First-principles data

Formula  Symmetry  Method  Result
Ba3Gd2MoO9  C2/c  r²SCAN  antiferromagnetic transition temperature 0.81 K; mean-field estimate of the ordering temperature 1.4 K; paramagnetic Curie–Weiss temperature -0.75 K; energy width of the spin-wave spectrum 0.12 meV; maximum spin wave speed c_max 0.040 km/s; magnon velocity (minimum) 0.02 km/s
CuZnW2O8  P1  r²SCAN+U  antiferromagnetic transition temperature 4.3 K; mean-field estimate of the ordering temperature 6.9 K; paramagnetic Curie–Weiss temperature -6.5 K; energy width of the spin-wave spectrum 3.9 meV; maximum spin wave speed c_max 2.9 km/s; magnon velocity (minimum) 0.52 km/s
KAgNi2F6  P4/mmm  r²SCAN+U  antiferromagnetic transition temperature 207 K; mean-field estimate of the ordering temperature 291 K; paramagnetic Curie–Weiss temperature -309 K; energy width of the spin-wave spectrum 75 meV; maximum spin wave speed c_max 26 km/s
CaLa2Cu2O6  I4/mmm  r²SCAN  antiferromagnetic transition temperature 294 K; mean-field estimate of the ordering temperature 473 K; paramagnetic Curie–Weiss temperature -296 K; energy width of the spin-wave spectrum 559 meV; maximum spin wave speed c_max 180 km/s
CaCo(AsO4)F  C2/c  r²SCAN+U  antiferromagnetic transition temperature 22 K; mean-field estimate of the ordering temperature 35 K; paramagnetic Curie–Weiss temperature -34 K; energy width of the spin-wave spectrum 6.1 meV; maximum spin wave speed c_max 2.8 km/s; magnon velocity (minimum) 1.9 km/s
Cu2NiO2  C2/c  r²SCAN  antiferromagnetic transition temperature 38 K; mean-field estimate of the ordering temperature 72 K; paramagnetic Curie–Weiss temperature 48 K; energy width of the spin-wave spectrum 35 meV; maximum spin wave speed c_max 2.9 km/s; magnon velocity (minimum) 1.5 km/s
Ca2CoNbO6  P2_1/m  r²SCAN  antiferromagnetic transition temperature 207 K; mean-field estimate of the ordering temperature 475 K; paramagnetic Curie–Weiss temperature -404 K; energy width of the spin-wave spectrum 70 meV; maximum spin wave speed c_max 39 km/s; magnon velocity (minimum) 16 km/s
LaZnFeSnO6  Pc  r²SCAN+U  antiferromagnetic transition temperature 22 K; mean-field estimate of the ordering temperature 34 K; paramagnetic Curie–Weiss temperature -71 K; energy width of the spin-wave spectrum 4.3 meV; maximum spin wave speed c_max 2.5 km/s; magnon velocity (minimum) 1.2 km/s